Computed values

[r2SCAN] Pt4TaLa2Ge3 (space group P-4m2): EFG asymmetry (La) = 0.99, magnitude of e²qQ/h at the La site = 18.6 MHz, La NQR frequency ν_NQR (highest line) = 3.56 MHz
[r2SCAN] MoTi3N (210) surface (space group Pm-3m): surface formation energy = 2.5 J m⁻²
[r2SCAN] CrTiC2 (space group P63/mmc): Ti-site Vzz = 0.84 ×10²¹ V/m², EFG asymmetry (Ti) = 0.10, magnitude of e²qQ/h at the Ti site = 5.03 MHz, Ti NQR frequency ν_NQR (highest line) = 1.08 MHz, Cr-site Vzz = -3.13 ×10²¹ V/m², EFG asymmetry (Cr) = 0.26
[r2SCAN] Ga5N4As (space group Imm2), on the lattice of Al5N4As: lowest optical-branch frequency at the BZ center (negative for an imaginary mode) = 83.42 1/cm
[PBEsol] VRbN2 (space group Fd-3m), vanadium-site niobium, 6.25% Nb: calculated widest band gap in the vicinity of the Fermi level = 0.576 eV, calculated occupied-unoccupied gap = 0.576 eV
[r²SCAN shifted to the HSE06 gap] PaRbO3 (space group Pm-3m): refractive index in the long-wavelength limit = 1.94, high-frequency relative permittivity = 3.77, RI at 589 nm = 1.98, Vd = 37, threshold energy for direct absorption of 1 per micrometer = 5.68 eV, calculated blueshift of the absorption onset from the bandgap = 0.70 eV
[LAK] Ba2YCu4O8 (space group Cmmm): ΔHf = -2.0 eV atom⁻¹
[r2SCAN] HgCu2O4 (space group I41/amd): B0 = 66 GPa
[r²SCAN+U shifted to the HSE06 gap] CrLi2O2F (space group P-3m1): threshold energy for direct absorption of 1 per micrometer = 5.19 eV, calculated blueshift of the absorption onset from the bandgap = 0.02 eV, threshold energy for direct absorption of 10 per micrometer = 5.51 eV, optical absorption coefficient for vertical transitions at a wavelength of 589 nm = 0.00 per μm, ideal solar conversion efficiency of a 0.5 micron thick PV cell without phonon-assisted absorption = 0.0 %
[r2SCAN] Ir2TiMg3 (space group Fd-3m): interband imaginary permittivity ε″ at 0.5 eV = 42, interband imaginary permittivity ε″ at 0.75 eV = 28, interband imaginary permittivity ε″ at 1 eV = 27, interband imaginary permittivity ε″ at 1.25 eV = 24, interband imaginary permittivity ε″ at 1.5 eV = 21, interband imaginary permittivity ε″ at 2 eV = 22
[r²SCAN+U] MoO2 (space group Pnma), neutral molybdenum vacancy: vacancy-induced change in total magnetic moment = -6 μB
[r2SCAN] CdY2Ge2 (space group P4/mbm): square root of the per-axis mean-square displacement (MSD) of Y at 298 K = 0.077 Å, square root of the per-axis mean-square displacement (MSD) of Cd at 298 K = 0.117 Å, square root of the per-axis mean-square displacement (MSD) of Ge at 298 K = 0.080 Å
[r2SCAN] Ti2CaO5 (010) surface (space group Pbam), terminated by a half layer of Ti2O2, with O beneath: E − E_VBM of occupied surface states = 0.73 eV, mean tensile surface stress (τ11 + τ22)/2 = 1.1 N/m
[HSE06] Cd2MgSe2S (space group Cmc21), magnesium vacancy: ε(0/2+) − Ev = 0.83 eV, Ec − ε(0/2+) = 1.63 eV, ε(2-/0) − Ev = 1.19 eV, Ec − ε(2-/0) = 1.27 eV
[r2SCAN] CaCuAg (space group P-6m2): reflectance (λ = 450 nm) = 54 %, reflectance (λ = 550 nm) = 69 %, reflectance (λ = 633 nm) = 66 %, reflectance (λ = 650 nm) = 65 %
[r2SCAN] SiO2/HfO2 (amorphous, oxide dipole layer with Dy/P = 50/50) (remark: a learned potential made the glass): increase in stack thickness = 3.20 Å, formation energy per cation from the crystalline oxide = -0.673 eV